Computed values

formula & symmetry & method & result \\
\hline
Si8C7Ge & P3m1 & rev-vdW-DF2 & unit cell volume 190.8 Å³; number of atoms in the cell 16 \\
Pb4NaB3N6 & Im-3m, cubic & DFT-PBEsol & cell volume V 424.8 Å³; number of formula units Z 2; volume per atom 15.17 Å³ \\
rock salt PuSb & - & DFT-r2SCAN & cell volume 253.1 Å³; number of atoms in the cell 8; volume per atom 31.64 Å³ \\
Ti5ReMo2 intermetallic & Pmm2, orthorhombic & HSEsol & conventional cell volume (Z = 1) 125.6 Å³; volume per atom 15.70 Å³ \\